We ran GGA-PBEsol on TaTiCo6 (space group Pmm2) (remark: another spin order may be lower) and found that its net magnetic moment is 4.51 μB/formula unit.